Simulation summary

When Mg3In2Se6 [R3] (at 300 K) is calculated with r2SCAN+rVV10, the lattice thermal conductivity (k$_L$) is 3.4 W m-1 K-1, the lattice contribution to thermal conductivity in the isotopically pure limit is 3.5 W m-1 K-1, the lattice thermal conductivity of a polycrystal with 100 nm grains is 1.9 W m-1 K-1, the lattice thermal diffusivity is 2.5 mm²/s, the heat capacity at constant volume (C$_v$) is 1.40 MJ/(m³ K) and the C$_v$-weighted anharmonic phonon linewidth as % of frequency is 1.3.

We ran DFT (r2SCAN) on kesterite Ag$_2$GeS$_4$Zn [No. 82] (at T = 300 K) and found that its κ$_{ph}$ ∥ a is 0.79 W m-1 K-1, its LTC along the b-axis is 0.79 W m-1 K-1 and its phonon thermal conductivity parallel to c is 0.66 W m-1 K-1.

When HgGaSbTe [R3m] (at 300 K) is calculated with r2SCAN+rVV10, the lattice thermal conductivity (k$_L$) is 1.9 W m-1 K-1, the lattice contribution to thermal conductivity in the isotopically pure limit is 1.9 W m-1 K-1, the lattice thermal conductivity of a polycrystal with 100 nm grains is 1.5 W m-1 K-1, the lattice thermal diffusivity is 1.4 mm²/s, the heat capacity at constant volume (C$_v$) is 1.28 MJ/(m³ K) and the C$_v$-weighted anharmonic phonon linewidth as % of frequency is 4.5.

We ran r2SCAN+U on Ba$_2$Fe$_4$O$_{11}$Sr$_2$ [No. 65] (at T = 300 K) (remark: metallic, and in good metals electrons carry most of the heat; the lattice part leaves out scattering by electrons, so may be too high) and found that its κ$_{ph}$ ∥ a is 3.3 W m-1 K-1, its LTC along the b-axis is 3.3 W m-1 K-1 and its phonon thermal conductivity parallel to c is 4.7 W m-1 K-1.

When Lu4Hf3O12 [P-1] (at 300 K) is calculated with DFT (r2SCAN), the lattice thermal conductivity (k$_L$) is 5.8 W m-1 K-1, the lattice contribution to thermal conductivity in the isotopically pure limit is 5.8 W m-1 K-1, the lattice thermal conductivity of a polycrystal with 100 nm grains is 3.6 W m-1 K-1, the lattice thermal diffusivity is 2.2 mm²/s, the heat capacity at constant volume (C$_v$) is 2.58 MJ/(m³ K) and the C$_v$-weighted anharmonic phonon linewidth as % of frequency is 2.1.

When AgPdInO4 [Imma] (at 600 K) is calculated with DFT (r2SCAN), the κ$_{ph}$ ∥ a is 2.8 W m-1 K-1, the LTC along the b-axis is 2.0 W m-1 K-1 and the phonon thermal conductivity parallel to c is 1.5 W m-1 K-1.

When CdMg$_2$S$_3$ [No. 43] (at T = 300 K) is calculated with DFT (r2SCAN), the κ$_{ph}$ ∥ a is 6.0 W m-1 K-1, the LTC along the b-axis is 6.5 W m-1 K-1 and the phonon thermal conductivity parallel to c is 7.1 W m-1 K-1.

When Ba3Sn2 [P43212] (at 600 K) is calculated with DFT (r2SCAN), the κ$_{ph}$ ∥ a is 0.43 W m-1 K-1, the LTC along the b-axis is 0.43 W m-1 K-1 and the phonon thermal conductivity parallel to c is 0.43 W m-1 K-1.

We ran DFT (r2SCAN) on dysprosium oxide [No. 164] (at T = 300 K) and found that its lattice thermal conductivity (k$_L$) is 5.9 W m-1 K-1, its lattice contribution to thermal conductivity in the isotopically pure limit is 5.9 W m-1 K-1, its lattice thermal conductivity of a polycrystal with 100 nm grains is 4.4 W m-1 K-1, its lattice thermal diffusivity is 2.3 mm²/s, its heat capacity at constant volume (C$_v$) is 2.51 MJ/(m³ K) and its C$_v$-weighted anharmonic phonon linewidth as % of frequency is 3.0.

When RbDyS2 [R-3m] (at 300 K) is calculated with r2SCAN+rVV10, the lattice thermal conductivity (k$_L$) is 4.6 W m-1 K-1, the lattice contribution to thermal conductivity in the isotopically pure limit is 4.7 W m-1 K-1, the lattice thermal conductivity of a polycrystal with 100 nm grains is 3.3 W m-1 K-1, the lattice thermal diffusivity is 3.2 mm²/s, the heat capacity at constant volume (C$_v$) is 1.46 MJ/(m³ K) and the C$_v$-weighted anharmonic phonon linewidth as % of frequency is 1.6.

When zinc silicate [No. 122] (at T = 600 K) is calculated with DFT (r2SCAN), the κ$_{ph}$ ∥ a is 4.9 W m-1 K-1, the LTC along the b-axis is 4.9 W m-1 K-1 and the phonon thermal conductivity parallel to c is 5.1 W m-1 K-1.

We ran DFT (r2SCAN) on lead aluminate [No. 40] (at T = 600 K) and found that its lattice thermal conductivity (k$_L$) is 1.5 W m-1 K-1, its lattice contribution to thermal conductivity in the isotopically pure limit is 1.5 W m-1 K-1, its lattice thermal conductivity of a polycrystal with 100 nm grains is 1.4 W m-1 K-1, its lattice thermal diffusivity is 0.56 mm²/s, its heat capacity at constant volume (C$_v$) is 2.62 MJ/(m³ K) and its C$_v$-weighted anharmonic phonon linewidth as % of frequency is 6.1.